{"formula": "rhombohedral YScS₂", "sg": "R3m", "xc": "r²SCAN", "unit-cell volume (hexagonal axes) [Å³]": 235.7, "number of atoms in the cell": 12}
{"formula": "NdSmGeI2", "sg": "P3m1", "xc": "r2SCAN+rVV10", "volume of the unit cell (Z = 1) [Å³]": 173.5}